{"formula": "PrZnSbO", "sg": "P4/nmm", "case": "(101) surface, 7.5 Å film", "xc": "DFT-PBEsol", "theoretical bandgap energy [eV]": 0.00}
{"formula": "Tl4CdBr6", "sg": "P4/mnc", "xc": "r2SCAN+rVV10", "theoretical bandgap energy [eV]": 2.76}
{"formula": "ordered Cd0.75Zn0.25Se", "sg": "I-42m", "xc": "DFT-HSE06", "theoretical bandgap energy [eV]": 1.69}
{"formula": "In1 Sb1 Se1 Te2", "sg": "C2/m", "case": "on the lattice of BiSbSeTe2", "xc": "HLE17", "theoretical bandgap energy [eV]": 0.48}
{"formula": "Cd1 Ga1 In1 S2 Te2", "sg": "P1", "xc": "DFT-HSE06", "theoretical bandgap energy [eV]": 1.90}
{"formula": "Cs4AuInSn3", "sg": "Cc", "xc": "DFT-HSE06", "theoretical bandgap energy [eV]": 0.86}
{"formula": "Fe1 Zn2 Zr3", "sg": "Cmmm", "xc": "DFT-r2SCAN", "theoretical bandgap energy [eV]": 0.00}
{"formula": "Ni2 O8 Te3", "sg": "C2/c", "xc": "DFT-HSE06", "theoretical bandgap energy [eV]": 4.37}
{"formula": "Cu1 Hf1 Si1", "sg": "Pnma", "xc": "DFT-r2SCAN", "theoretical bandgap energy [eV]": 0.00}
{"formula": "BaMgCu2", "sg": "P63/mmc", "xc": "DFT-r2SCAN", "theoretical bandgap energy [eV]": 0.00}
{"formula": "Co1 Ge2 Ir1", "sg": "Pmn2_1", "case": "-2% uniaxial strain along [010]", "xc": "MS-PBEl", "theoretical bandgap energy [eV]": 0.00}
{"formula": "olivine Fe2GeS4", "experiment": "band gap 1.36 eV (direct)", "xc": "DFT-HSE06", "theoretical bandgap energy [eV]": 2.09}
{"formula": "Al1 Mo1", "case": "thin film exposing the (100) face, about 8 Å thick, with Si for the outermost Al", "xc": "vdW-DF-cx", "theoretical bandgap energy [eV]": 0.00}
{"formula": "Ta3W2Mo", "sg": "Cmmm", "xc": "DFT-r2SCAN", "theoretical bandgap energy [eV]": 0.00}
{"formula": "Au1 Bi12 O28 Ta3", "sg": "P1", "xc": "DFT-HSE06", "theoretical bandgap energy [eV]": 1.86}
{"formula": "F3 N1", "sg": "I23", "xc": "DFT-HSE06", "theoretical bandgap energy [eV]": 9.08}
{"formula": "Cs1 Ir1 O6 U1", "sg": "Imma", "xc": "DFT-HSE06", "theoretical bandgap energy [eV]": 1.14}
{"formula": "Rb2MgPaSe4", "sg": "P2/m", "xc": "DFT-HSE06", "theoretical bandgap energy [eV]": 2.06}
{"formula": "Ta5 W1", "sg": "C2/m", "xc": "DFT (LDA)", "theoretical bandgap energy [eV]": 0.00}
{"formula": "Ag1 N1 O1 Zr1", "sg": "P4/mmm", "xc": "optB88-vdW", "theoretical bandgap energy [eV]": 0.00}
{"formula": "ordered W0.5Mo0.5S0.5Se1.5", "sg": "Pm", "case": "+0.8% uniaxial strain along [010]", "xc": "PBE0@PBE", "theoretical bandgap energy [eV]": 1.99}
{"formula": "Ca1 In1 Ni2 Zn2", "sg": "P-3m1", "case": "on the lattice of CaNi2AgZn2", "xc": "WC", "theoretical bandgap energy [eV]": 0.00}
{"formula": "Cs2 F5 K1 O1 Zr1", "sg": "I4mm", "xc": "GW (G0W0 from HSE06)", "theoretical bandgap energy [eV]": 8.05}
{"formula": "Cu3 Si1", "sg": "P4/mmm", "case": "on the lattice of Ru3Si", "xc": "DFT-HSE06", "theoretical bandgap energy [eV]": 0.00}